When CaLaCo4B4 (space group P4/mmm, tetragonal) is calculated with DFT-r2SCAN, the maximum ρλ over the transport axes is 21.8 ×10⁻¹⁶ Ω m².

When Sr3Ga2Si3 (space group Cmcm) is calculated with DFT-r2SCAN, the maximum ρλ over the transport axes is 48.7 ×10⁻¹⁶ Ω m².

We ran DFT-r2SCAN on CaPd2Ga3 (space group P6/mmm) and found that its maximum ρλ over the transport axes is 22.0 ×10⁻¹⁶ Ω m².

We ran DFT-r2SCAN on Ni8Ru (space group I4/mmm, tetragonal) and found that its maximum ρλ over the transport axes is 8.24 ×10⁻¹⁶ Ω m² and its spin polarization of the current is 48 %.

We ran DFT-r2SCAN on HfRh2Si2 (space group I4/mmm, tetragonal) and found that its maximum ρλ over the transport axes is 17.2 ×10⁻¹⁶ Ω m².

We ran DFT-r2SCAN on ScRh2Ge (space group P4/mmm, tetragonal) and found that its maximum ρλ over the transport axes is 28.0 ×10⁻¹⁶ Ω m².

When Sc2Pd4Zn3 (space group C2/m, monoclinic) is calculated with DFT-r2SCAN, the maximum ρλ over the transport axes is 25.0 ×10⁻¹⁶ Ω m².

When Ca2Rh3Ga5 (space group Ibam) is calculated with DFT-r2SCAN, the maximum ρλ over the transport axes is 27.2 ×10⁻¹⁶ Ω m².

When NiPd3 (space group P6_3/mmc, hexagonal) is calculated with DFT-r2SCAN, the maximum ρλ over the transport axes is 14.8 ×10⁻¹⁶ Ω m² and the spin polarization of the current is 27 %.

When CaIrZnSn (space group C2/m) is calculated with DFT-r2SCAN, the maximum ρλ over the transport axes is 33.1 ×10⁻¹⁶ Ω m².

When Ta4Mo3Fe (space group Pmmm) is calculated with DFT-r2SCAN, the maximum ρλ over the transport axes is 23.7 ×10⁻¹⁶ Ω m².

We ran DFT-r2SCAN on ScNi2Ge (space group Cmcm, orthorhombic) and found that its maximum ρλ over the transport axes is 34.1 ×10⁻¹⁶ Ω m².